r2SCAN predicts that CeBiPuO2 (I4mm) has a density of states at the Fermi level of 0.89 per eV per atom.
r2SCAN gives ScAl2 (P63/mmc) a density of states at the Fermi level of 0.51 per eV per atom.
r2SCAN gives LaNi3Pt2 (Cmmm) a density of states at the Fermi level of 0.64 per eV per atom.
r2SCAN gives Y2Ni4CuP3 (P-4m2) a density of states at the Fermi level of 0.46 per eV per atom.
r2SCAN predicts that Sc6InS3 (P21/m) has a density of states at the Fermi level of 0.57 per eV per atom.
r2SCAN gives W8Fe (I4/mmm) a density of states at the Fermi level of 0.33 per eV per atom.
r2SCAN predicts that Cu2NiAl (P4/mmm) has a density of states at the Fermi level of 0.50 per eV per atom.
r2SCAN gives Ca2Ni3Sn5 (Cmc21) a density of states at the Fermi level of 0.29 per eV per atom.
r2SCAN gives La5Au4Ga (P4/mmm) a density of states at the Fermi level of 0.67 per eV per atom.
r2SCAN gives ThPb (I41/amd) a density of states at the Fermi level of 0.86 per eV per atom.
r2SCAN predicts that YCoGa5 (P4/mmm) has a density of states at the Fermi level of 0.26 per eV per atom.
r2SCAN gives LaNiPdSn2 (P4/nmm) a density of states at the Fermi level of 0.60 per eV per atom.
r2SCAN gives CaNi2Zn10 (Fmmm) a density of states at the Fermi level of 0.37 per eV per atom.
r2SCAN predicts that CaPd2Al2 (I4/mmm) has a density of states at the Fermi level of 0.48 per eV per atom.
r2SCAN gives L12 Ni3Sn (Pm-3m) a density of states at the Fermi level of 0.53 per eV per atom.
r2SCAN gives Sc9Zr4In11 (Cmmm) a density of states at the Fermi level of 0.48 per eV per atom.
r2SCAN gives LaRhAuSi2 (I-4m2) a density of states at the Fermi level of 0.65 per eV per atom.
r2SCAN predicts that La3RhGa3Sn2 (P-62m) has a density of states at the Fermi level of 0.42 per eV per atom.
r2SCAN+rVV10 predicts that Te (Pm-3m) has a density of states at the Fermi level of 0.54 per eV per atom.
r2SCAN+rVV10 predicts that Tl5Rh2Cl12 (C2/m) has a density of states at the Fermi level of 0.11 per eV per atom.
r2SCAN predicts that HfNiPd2 (P4/mmm) has a density of states at the Fermi level of 0.13 per eV per atom.
r2SCAN predicts that Y3MnPd12 (P4/mmm) has a density of states at the Fermi level of 0.56 per eV per atom.
r2SCAN predicts that Ca2IrGa12 (P4/mmm) has a density of states at the Fermi level of 0.29 per eV per atom.
r2SCAN+rVV10 predicts that CdPdBr5 (C2/c) has a density of states at the Fermi level of 0.081 per eV per atom.